IrPd2S2 (space group Ibam) by r2SCAN meta-GGA => states at Fermi level with spin-orbit coupling 0.39 per eV per atom
safflorite (cobalt diarsenide) (space group Pnnm) by r2SCAN meta-GGA => plasma frequency 3.15 eV, rms Fermi velocity 4.57 ×10⁵ m/s, resistivity times mean free path 23.1 ×10⁻¹⁶ Ω m², lowest plasma frequency 2.22 eV, highest plasma frequency 4.46 eV, resistivity times mean free path along best axis 11.4 ×10⁻¹⁶ Ω m²
Cr4GaZnSe8 (space group F-43m) by r2SCAN meta-GGA => log moment slope with log volume 0.46, hydrostatic bulk modulus 69.4 GPa
C9H12N6O5 (space group P-1) by r2SCAN+rVV10 => electrons per atom (filled shells, N 2p) 3.5, band centre from the valence band top (filled shells, N 2p) -5.40 eV
Al2Ru (space group I4/mmm) by r2SCAN + SOC (remark: The undoped crystal's own electrons and holes change the coefficient by 10 μV/K or more up to 10¹⁹ per cm³ at 300 K, up to 10²⁰ at 600 K and up to 10²⁰ at 900 K, and the second set's often at heavier doping and lower temperature too. Those values hang on the overlap, and on giving electrons and holes the same relaxation time. HSE06 gives these bands a gap of 0.45 eV) => undoped Seebeck coefficient (300 K) 41 μV/K, undoped Seebeck coefficient (600 K) 52 μV/K, undoped Seebeck coefficient (900 K) 63 μV/K
AgKTeF6 (space group P3) by r2SCAN shifted to the HSE06 gap => onset of direct absorption at 1 per μm 5.41 eV, calculated onset above band gap 0.16 eV, onset of direct absorption at 10 per μm 6.26 eV, direct absorption at 589 nm 0.00 per μm, efficiency of an ideal solar cell 0.5 μm thick by direct absorption 0.0 %
PtSnZrS6 (space group P3m1), (0001) biaxial strain, ε = -0.5% by HSE06+D3 => lattice constant a 3.587 Å, lattice constant c 17.38 Å, density 5.124 g/cm³, mean distance to the nearest neighbour 2.488 Å, shortest distance from Sn to its first shell of neighbours 2.540 Å, longest distance from Sn to its first shell of neighbours 2.541 Å
(010) Cr2P5O16 surface (space group P2/c), outermost layer 2 P, subsurface 4 O by r2SCAN meta-GGA => filled surface states above valence top 0.11 eV, tensile surface stress averaged over directions -1.5 N/m
Sr3Sb2 (space group P-3m1) by r2SCAN+rVV10 => shear modulus 15.8 GPa, Young's modulus 40.7 GPa, Poisson ratio 0.29, density 4.41 g/cm³, hydrostatic bulk modulus 30.5 GPa, universal anisotropy index 1.2
NiPt (space group Cmmm) by r2SCAN meta-GGA => resistivity times mean free path along worst axis 9.98 ×10⁻¹⁶ Ω m², spin polarisation of current 25 %
Cu3O3F (space group P-1) by r2SCAN meta-GGA => bulk over shear modulus 3.12, longitudinal sound speed 5.07 km/s, transverse sound speed 2.40 km/s, mean sound speed 2.70 km/s, Debye temperature 368 K, minimum lattice thermal conductivity 1.1 W/(m K)
ZnAgAsO4 (space group I-4) by r2SCAN meta-GGA (remark: signs depend on the cell's orientation) => ions' part of the Pockels coefficient (r63) 2.50 pm/V, ions' part of the Pockels coefficient (r13) 0.90 pm/V, ions' part of the Pockels coefficient (r51) 0.25 pm/V, ions' part of the Pockels coefficient (r41) 0.55 pm/V